Simulation summary

With HSE06, we obtain for CaCdCu$_4$O$_6$ [Pmm2, orthorhombic] a unit cell volume (Z = 1) of 145.9 Å³.